Computed values

Compound & Space group & System & Functional & Remark & Result & measured \\
\hline
Ag₂Sc & I4/mmm, tetragonal & - & LDA & - & volume 17.3 Å³/atom & - \\
wakefieldite-(Nd) (VNdO₄) & - & temperature: 1200 & PET-OMat corrected by r2SCAN, by classical dynamics & - & mean linear thermal expansion from 300 K to 1200 K in dynamics under a potential corrected by DFT 5.6 10⁻⁶/K & - \\
ordered Sn₀.₂₅Ge₀.₂₅Si₀.₅O₂ & Pm, monoclinic & - & PBEsol & - & hole mass (harmonic mean over directions) 1.371 m_e; shear modulus (Hill average) 142.8 GPa; Young's modulus (Hill average) 358.9 GPa; highest zone-centre vibration of the computed cell 874.8 cm⁻¹; energy of mixing from SnSiO4 and GeSiO4 in the Pmn21 structure 16.33 meV/atom; Poisson's ratio (Hill average) 0.257 & - \\
Cs2Mn7As4Te2 & Fmm2 & - & r2SCAN+rVV10 & - & density 5.18 g/cm³; energy above competing phases 11 meV/atom; cohesive energy 3.52 eV/atom & - \\
rock-salt CsH & Fm-3m & - & PBE & - & Poisson's ratio (Hill average) 0.201; longitudinal speed of sound in a polycrystal 2.349 km/s; transverse speed of sound in a polycrystal 1.438 km/s; elastic Debye temperature 146.8 K & - \\
ordered HfSn₀.₅Ge₀.₅Te₃ & Cm, monoclinic & gap: G0W0, wavelength: 1064, thickness: 500 & an independent-particle absorption spectrum (r2SCAN+rVV10, shifted to G0W0's gap) & - & calculated height of the onset of absorption above the band gap 0.22 eV; absorption coefficient at 1064 nm 2.22 per μm; refractive index at 1064 nm 3.90; birefringence at 1064 nm 0.824 & - \\
Mo₆LiS₈ & R-3, rhombohedral & - & r2SCAN & - & magnetic moment 0.00 μB/atom & - \\
AlB2-type TiB₂ & - & - & PBEsol & - & elastic Debye temperature 1235 K & Debye temperature 807 K (calorimetric, low temperature, acoustic modes only convention, low-temperature heat capacity) \\
antifluorite Na₂Se & Fm-3m, cubic & under biaxial strain of +0.5% in the (111) plane & r2SCAN & - & energy relative to the unstrained cell -0.075 meV/atom; mean in-plane stress, positive in tension 0.131 GPa & - \\
PdBaSb₃ & Pm-3m, cubic & - & PBEsol & - & magnetic moment 0.00 μB/atom & - \\
InHgTi₄C₂ & P-6m2, hexagonal & - & r2SCAN & - & calculated band gap 0.00 eV & - \\
FeNdGe₃ & I4mm, tetragonal & - & r2SCAN & - & density 7.45 g/cm³; energy above competing phases 58 meV/atom; states at Fermi level 0.32 per eV per atom & - \\
Zn₂AuLi & Fm-3m, cubic & wavelength: 633, thickness: 10 & r2SCAN, from the optical spectrum & - & plasma energy of the free electrons 8.63 eV & - \\
BaCsBr₃ & Pnma, orthorhombic & - & HSE06 & - & calculated least direct gap 5.60 eV & - \\
FeF₄ & P2₁/c, monoclinic & - & r2SCAN+U & - & density 3.50 g/cm³; energy above competing phases 29 meV/atom & - \\
LuPd3 & Pm-3m & - & r2SCAN & doubtful & density of states within about 0.2 eV of the Fermi level 0.481 states/eV per atom & - \\
PdLiNaP₂ & Cmcm, orthorhombic & - & HSE06 & - & calculated least direct gap 0.49 eV & - \\
Mg4InSb & R-3m & neutral Sb-on-In antisite, 24-atom cell, from the pure elements & PET-OMat-S (machine-learned potential) & - & formation energy -0.36 eV & - \\
NiGe₂ & Cmce, orthorhombic & under biaxial strain of +2% in the (001) plane & r2SCAN & - & longest distance from Ge to its first shell of neighbours 3.111 Å; strain normal to the (001) plane -1.222 % & - \\
PdSrSi & P2₁3, cubic & - & isotropic Eliashberg theory in PBEsol & - & superconducting temperature by isotropic Eliashberg theory 0.0 K & - \\
PbPtCa₂ & P4/mmm, tetragonal & - & LDA & - & volume 23.4 Å³/atom & - \\
Mn₄ZrP₂ & Cmmm, orthorhombic & - & r2SCAN & - & largest atomic moment 2.43 μB; magnetisation 0.00 T; size of the spin polarisation at Fermi level 0.0 %; lead of parallel spins over the best other order -224 meV per magnetic atom & - \\
CrInS₂ & Cm, monoclinic & - & r2SCAN+rVV10 & - & magnetic moment 0.00 μB/atom & - \\
CdTe & - & ε_[001] = -3%, uniaxial & PBEsol & - & hole mass (harmonic mean over directions) 0.126 m_e; shear modulus (Hill average) 13.88 GPa; Young's modulus (Hill average) 37.57 GPa; energy relative to the unstrained cell 2.256 meV/atom; uniaxial stress, positive in tension -0.659 GPa & unstrained CdTe (F-43m): shear modulus 14.2 GPa, Young's modulus 36.5 GPa; unstrained CdTe (zincblende, F-43m): hole mass 0.66 m_e (77 K) \\
Si3N4 & Pnma & - & r2SCAN & - & magnetic moment 0.00 μB/atom & - \\
AgNO₃·H₂O & C2, monoclinic & - & r2SCAN+D4 & - & hole mass in the lightest direction 1.14 mₑ; holes' distance to the next band at their edge 0.03 eV; mean hole mass within the layers 2.00 mₑ & - \\
Al₁₆Pt₇Li₆ & R-3m, rhombohedral & - & r2SCAN & - & magnetic moment 0.00 μB/atom & - \\
CsYMgTe3 & Cmcm & - & PBE & - & volume 39.1 Å³/atom & - \\
Li₂O & Fm-3m, cubic & under biaxial strain of +2% in the (001) plane & PBE & - & electron effective mass 0.60 m_e & - \\
Mg₄As₂Se & Fd-3m, cubic & - & r2SCAN+rVV10 & - & density 3.18 g/cm³; cohesive energy 3.19 eV/atom & - \\
Zn₄Ni₂La₁₃ & Immm, orthorhombic & - & r2SCAN & - & calculated band gap 0.00 eV & - \\
SrLi₄P₂ & R-3m, rhombohedral & - & PBEsol & - & mean linear thermal expansion at 300 K in the full quasi-harmonic approximation by PBEsol 21.0 10⁻⁶/K; share of the other modes' expansion at 300 K that stiffening modes cancel, by PBEsol 0.0 %; product of the bulk modulus at 0 K and the squared mean linear expansion at 300 K by PBEsol 16.1 J/(m³ K²) & - \\